crystal & space group & method & calculated E$_{gap}$ [eV] \\
\hline
H$_{20}$Si$_{17}$O$_7$F$_{14}$ & P1, #1 & HSE06 & 4.64 \\
PbSn3Se2S2 & Pm & HSE06 with spin-orbit coupling & 0.90 \\